1. Hg₂PCl in R3m, No. 160: SevenNet-l3i5 (machine-learned potential) unit cell volume (hexagonal axes) 363.8 Å³, number of formula units Z 3